Crystal; Symmetry; Theory; Remark; Static relative permittivity
Cs2Ga2Br3Cl3; P1; DFT (PBEsol); -; 5.9
marinite lithium manganese sulfate; -; r2SCAN+U and HSE06; -; 6.3
MgTiN2; No. 122; DFT (PBEsol); -; 12.9
ordered Mg0.5Zn0.5S; No. 31; r2SCAN meta-GGA; -; 7.4
Y2HfO5; Cmcm; r2SCAN meta-GGA; -; 11.5
Sc2TiO5; No. 62; r2SCAN meta-GGA; -; 31.3
YFeF5; No. 15; r2SCAN+U and HSE06; -; 7.3
K2Li2HfSe4; C2/m; DFT (PBEsol); doubtful; 23.1
barium arsenate; No. 166; HSE06 hybrid DFT; -; 22.5
Zn2Al2S5; P21; r2SCANh; -; 7.4
gamma-magnesium hydride; No. 60; r2SCAN meta-GGA; -; 9.9
BiSiTe3; No. 148; r2SCAN and r2SCAN+rVV10; -; 25.0